With PBEsol on HSE06 bands with spin–orbit coupling, we obtain for ZnHfN₂ [P3m1] (ε_[0001] = +4.5%, uniaxial) an electron mobility at 300 K (mean over directions) of 19.17 cm²/(V s), an electron mobility at 300 K (along the stress) of 12.48 cm²/(V s), an electron mobility at 300 K (across the stress, on average) of 22.51 cm²/(V s), a hole mobility at 300 K (mean over directions) of 105.2 cm²/(V s), a hole mobility at 300 K (along the stress) of 46.92 cm²/(V s) and a hole mobility at 300 K (across the stress, on average) of 134.4 cm²/(V s).